Computed values

We ran r²SCAN+rVV10 on ZrTi4MoO13 in C2/m and found that its cell volume is 909.0 Å³ and its number of atoms in the cell is 76.